Computed values

| compound | space group | method | result |
|---|---|---|---|
| IrPd2Zn5 | I4/mmm | DFT (r2SCAN) | Im ε_inter at ħω = 0.5 eV 72; Im ε_inter at ħω = 0.75 eV 60; Im ε_inter at ħω = 1 eV 32; Im ε_inter at ħω = 1.25 eV 25; Im ε_inter at ħω = 1.5 eV 28; Im ε_inter at ħω = 2 eV 14 |
| Au2Pd2Sn4Sr3 | Immm | DFT (r2SCAN) | Im ε_inter at ħω = 0.5 eV 31; Im ε_inter at ħω = 0.75 eV 27; Im ε_inter at ħω = 1 eV 27; Im ε_inter at ħω = 1.25 eV 32; Im ε_inter at ħω = 1.5 eV 18; Im ε_inter at ħω = 2 eV 8.3 |
| NbSnTa | I4mm | DFT (r2SCAN) | Im ε_inter at ħω = 3 eV 17; Im ε_inter at ħω = 5 eV 15 |
| Au3Ba2BiGa4 | P-4m2 | DFT (r2SCAN) | Im ε_inter at ħω = 3 eV 13; Im ε_inter at ħω = 5 eV 5.7 |
| AlNiPdSc | F-43m | DFT (r2SCAN) | Im ε_inter at ħω = 3 eV 9.5; Im ε_inter at ħω = 5 eV 9.2 |
| FeGaNNi2 | P4/mmm | DFT (r2SCAN) | Im ε_inter at ħω = 0.5 eV 26; Im ε_inter at ħω = 0.75 eV 29; Im ε_inter at ħω = 1 eV 29; Im ε_inter at ħω = 1.25 eV 22; Im ε_inter at ħω = 1.5 eV 19; Im ε_inter at ħω = 2 eV 14 |
| PtRu5Ta6 | Immm | DFT (r2SCAN) | Im ε_inter at ħω = 3 eV 25; Im ε_inter at ħω = 5 eV 13 |
| Al2CuNi | Fm-3m | DFT (r2SCAN) | Im ε_inter at ħω = 0.5 eV 9.1; Im ε_inter at ħω = 0.75 eV 2.6; Im ε_inter at ħω = 1 eV 2.0; Im ε_inter at ħω = 1.25 eV 3.8; Im ε_inter at ħω = 1.5 eV 5.7; Im ε_inter at ħω = 2 eV 26 |
| Ag4Au3Pt2 | P-1 | DFT (r2SCAN) | Im ε_inter at ħω = 0.5 eV 57; Im ε_inter at ħω = 0.75 eV 30; Im ε_inter at ħω = 1 eV 19; Im ε_inter at ħω = 1.25 eV 18; Im ε_inter at ħω = 1.5 eV 17; Im ε_inter at ħω = 2 eV 14 |
| Ca3Pd | Cmcm | DFT (r2SCAN) | Im ε_inter at ħω = 0.5 eV 79; Im ε_inter at ħω = 0.75 eV 52; Im ε_inter at ħω = 1 eV 31; Im ε_inter at ħω = 1.25 eV 19; Im ε_inter at ħω = 1.5 eV 12; Im ε_inter at ħω = 2 eV 5.7 |
| CoCrN2 | R3m | DFT (r2SCAN) | Im ε_inter at ħω = 0.5 eV 39; Im ε_inter at ħω = 0.75 eV 14; Im ε_inter at ħω = 1 eV 18; Im ε_inter at ħω = 1.25 eV 22; Im ε_inter at ħω = 1.5 eV 28; Im ε_inter at ħω = 2 eV 18 |
| Bi8Ca4Pt3 | P-4m2 | r²SCAN+rVV10 | Im ε_inter at ħω = 3 eV 6.6; Im ε_inter at ħω = 5 eV 6.6 |
| Y2Cu3 | Cmcm | DFT (r2SCAN) | Im ε_inter at ħω = 3 eV 8.1; Im ε_inter at ħω = 5 eV 4.9 |
| GaMgRh2 | P4/mmm | DFT (r2SCAN) | Im ε_inter at ħω = 3 eV 12; Im ε_inter at ħω = 5 eV 4.9 |
| V2PtGe | P4/mmm | DFT (r2SCAN) | Im ε_inter at ħω = 3 eV 15; Im ε_inter at ħω = 5 eV 13 |
| Au6InY2 | C2/m | DFT (r2SCAN) | Im ε_inter at ħω = 0.5 eV 68; Im ε_inter at ħω = 0.75 eV 53; Im ε_inter at ħω = 1 eV 43; Im ε_inter at ħω = 1.25 eV 33; Im ε_inter at ħω = 1.5 eV 24; Im ε_inter at ħω = 2 eV 17 |